r²SCAN predicts that AlHfO6V [Cm] has a unit cell volume (Z = 2) of 193.5 Å³.